When LiSrGaN2 (space group C2/m) is calculated with r²SCAN, the modulus of rigidity (G) is 64.6 GPa, the elastic modulus is 158 GPa, the transverse contraction ratio is 0.22, the density is 4.93 g/cm³, the bulk modulus B is 94.2 GPa and the Ranganathan–Ostoja-Starzewski anisotropy index is 0.17. Experiment gives LiSrGaN2 (monoclinic) a density of 4.914 g/cm³ (173 K, calculated from X-ray cell). When LaAg2CuF8 (space group P-1) is calculated with r²SCAN, the modulus of rigidity (G) is 20.1 GPa, the elastic modulus is 54.9 GPa, the transverse contraction ratio is 0.37, the density is 5.44 g/cm³, the bulk modulus B is 68.1 GPa and the Ranganathan–Ostoja-Starzewski anisotropy index is 0.61. We ran r²SCAN on MgAg8 intermetallic (space group I4/mmm, tetragonal) and found that its modulus of rigidity (G) is 29.1 GPa, its elastic modulus is 79.4 GPa, its transverse contraction ratio is 0.36, its density is 9.43 g/cm³, its bulk modulus B is 96.6 GPa and its Ranganathan–Ostoja-Starzewski anisotropy index is 1.6. When Y3IrI3 (yttrium iridium iodide) (space group P2_1/m, monoclinic) is calculated with r²SCAN+rVV10, the modulus of rigidity (G) is 18.4 GPa, the elastic modulus is 45.4 GPa, the transverse contraction ratio is 0.23, the density is 6.26 g/cm³, the bulk modulus B is 27.5 GPa and the Ranganathan–Ostoja-Starzewski anisotropy index is 0.42. We ran r²SCAN on NbVCo intermetallic (space group Amm2, orthorhombic) and found that its modulus of rigidity (G) is 72.3 GPa, its elastic modulus is 193 GPa, its transverse contraction ratio is 0.34, its density is 8.06 g/cm³, its bulk modulus B is 195 GPa and its Ranganathan–Ostoja-Starzewski anisotropy index is 0.07. When LaIr2SnGe (lanthanum iridium tin germanide) (space group P4/nmm, tetragonal) is calculated with r²SCAN, the modulus of rigidity (G) is 39.9 GPa, the elastic modulus is 110 GPa, the transverse contraction ratio is 0.37, the density is 11.6 g/cm³, the bulk modulus B is 146 GPa and the Ranganathan–Ostoja-Starzewski anisotropy index is 0.26. When Pt2Ga intermetallic (space group Fm-3m, cubic) is calculated with r²SCAN, the modulus of rigidity (G) is 50.6 GPa, the elastic modulus is 140 GPa, the transverse contraction ratio is 0.38, the density is 15.5 g/cm³, the bulk modulus B is 192 GPa and the Ranganathan–Ostoja-Starzewski anisotropy index is 0.14. When Ag2CdSnSe2S2 (space group C2, monoclinic) is calculated with r²SCAN+rVV10, the modulus of rigidity (G) is 12.4 GPa, the elastic modulus is 34.7 GPa, the transverse contraction ratio is 0.39, the density is 5.40 g/cm³, the bulk modulus B is 54.8 GPa and the Ranganathan–Ostoja-Starzewski anisotropy index is 1.2. We ran r²SCAN on Mg4Pd2PtAg intermetallic (space group R-3m, rhombohedral) and found that its modulus of rigidity (G) is 30.5 GPa, its elastic modulus is 83.0 GPa, its transverse contraction ratio is 0.36, its density is 7.86 g/cm³, its bulk modulus B is 99.9 GPa and its Ranganathan–Ostoja-Starzewski anisotropy index is 5.3. When CsSmCdSe3 (space group Cmcm) is calculated with r²SCAN+rVV10, the modulus of rigidity (G) is 17.2 GPa, the elastic modulus is 42.4 GPa, the transverse contraction ratio is 0.23, the density is 5.50 g/cm³, the bulk modulus B is 24.8 GPa and the Ranganathan–Ostoja-Starzewski anisotropy index is 1.1. In the lab, it shows a density of 5.529 g/cm³ (orthorhombic, 153 K, calculated from X-ray cell). We ran r²SCAN on Y2PtCu3 intermetallic (space group Pmm2, orthorhombic) and found that its modulus of rigidity (G) is 20.6 GPa, its elastic modulus is 57.7 GPa, its transverse contraction ratio is 0.40, its density is 8.32 g/cm³, its bulk modulus B is 94.3 GPa and its Ranganathan–Ostoja-Starzewski anisotropy index is 1.2. We ran r²SCAN on MoPt3Si4 (molybdenum platinum silicide) (space group Pnma, orthorhombic) and found that its modulus of rigidity (G) is 96.7 GPa, its elastic modulus is 250 GPa, its transverse contraction ratio is 0.30, its density is 11.1 g/cm³, its bulk modulus B is 204 GPa and its Ranganathan–Ostoja-Starzewski anisotropy index is 0.28. When Sc5HfTi2N8 (scandium hafnium titanium nitride) (space group P2/m, monoclinic) is calculated with r²SCAN, the modulus of rigidity (G) is 184 GPa and the elastic modulus is 439 GPa. When BaTcO3 (barium technetium oxide) (space group Pm-3m, cubic) is calculated with r²SCAN, the modulus of rigidity (G) is 103 GPa and the elastic modulus is 259 GPa. When Ta5Al3C (tantalum aluminum carbide) (space group P6_3/mcm, hexagonal) is calculated with r²SCAN, the modulus of rigidity (G) is 132 GPa and the elastic modulus is 323 GPa. We ran r²SCAN on Ca7H12Cl2 (space group P-6, hexagonal) and found that its modulus of rigidity (G) is 37.2 GPa, its elastic modulus is 89.2 GPa, its transverse contraction ratio is 0.20, its density is 2.20 g/cm³, its bulk modulus B is 49.2 GPa and its Ranganathan–Ostoja-Starzewski anisotropy index is 0.01.